[r²SCAN] monoclinic Pr2Sm3Sn4 [P21/c, no. 14]: density = 7.27 g/cm³, energy above competing phases = -22 meV/atom, states at Fermi level = 0.54 per eV per atom
[r2SCAN+U+rVV10] monoclinic Br5CsMgMn [C2/c, no. 15]: field gradient Vzz (Cs) = 6.00 ×10²¹ V/m², field gradient's asymmetry (Cs) = 0.42, quadrupole coupling size (Cs) = 0.497 MHz, highest NQR line (Cs) = 0.105 MHz, field gradient Vzz (Mg) = -1.40 ×10²¹ V/m², field gradient's asymmetry (Mg) = 0.88
[PET-OMat-S (machine-learned potential)] rhombohedral AlGa6N3P4 [R3m, no. 160] (remark: without LO-TO splitting): top optical phonon = 678 cm⁻¹
[r²SCAN] NiPtCu [P4/nmm]: sizes of spin moments (with spin-orbit coupling, Ni) = 0.86 μB, net spin moment (with spin-orbit coupling) = 0.93 μB per formula unit
[GW (G0W0 from r2SCAN)] CaWO4 [I41/a], start: r²SCAN: calculated band gap = 6.74 eV
[r2SCAN+U] orthorhombic CrO8VY2 [F222, no. 22]: shear modulus = 51.4 GPa, Young's modulus = 137 GPa, Poisson ratio = 0.33, density = 4.27 g/cm³, hydrostatic bulk modulus = 135 GPa, universal anisotropy index = 2.3
[r²SCAN] monoclinic Au6Ba2CuIn [C2/m, no. 12]: quadrupole coupling size (Cu) = 19.9 MHz, highest NQR line (Cu) = 10.5 MHz, field gradient Vzz (In) = 10.4 ×10²¹ V/m², field gradient's asymmetry (In) = 0.74, quadrupole coupling size (In) = 194 MHz, highest NQR line (In) = 30.8 MHz
[r2SCAN+rVV10 with HSE06 band edges] orthorhombic LaGaO3 (001)/cubic Si (100) heterostructure, lattice match 4: valence offset (film less substrate) = -3.82 eV, conduction offset (film less substrate) = 0.570 eV
[r²SCAN] hexagonal LaPdZn [P63/mmc, no. 194]: electrons per atom (filled shells, Zn 3d) = 9.9, band centre from the Fermi level (filled shells, Zn 3d) = -7.42 eV
[r²SCAN] cubic Mg2RhSb [F-43m, no. 216]: density = 6.35 g/cm³, energy above competing phases = 291 meV/atom, cohesive energy = 3.13 eV/atom, states at Fermi level = 0.20 per eV per atom
[the study of adsorption in HSE06+D4 (starting from r2SCAN's structures)] orthorhombic ordered Mg0.75Hg0.25O (010) [Pmn21, no. 31]: adsorption energy of H by HSE06+D4 = -1.024 eV
[SOGGA] trigonal Cd2Hg4STe5 [P3m1, no. 156], +0.5% [1-100] uniaxial strain: lowest optical phonon at the zone centre (negative if imaginary) = 14.78 cm⁻¹
[r2SCAN with HSE06 band edges] Mg/SiGe (110) metal-semiconductor junction (remark: this method failed a lab check: a barrier's change between two contacts on one III–V crystal; this method failed a lab check: a barrier's change between two nitrides or other such compounds on Si or Ge): electron barrier = 0.628 eV, hole barrier = 0.406 eV
[PBEsol+SOC] half-Heusler BiMgNi [F-43m, no. 216]: superconducting temperature at other mu star (0.10) = 0.00 K, superconducting temperature at other mu star (0.16) = 0.00 K
[r2SCAN+rVV10] monoclinic C13H19ClO3 [P21, no. 4]: mean Bader basin volume (C) = 7.5 Å³, mean Bader basin volume (H) = 6.5 Å³, mean Bader basin volume (O) = 15.1 Å³, mean Bader basin volume (Cl) = 30.9 Å³
[r2SCAN+rVV10] monoclinic BiI4Li [P2/m, no. 10]: quadrupole coupling size (Bi) = 221 MHz, highest NQR line (Bi) = 36.8 MHz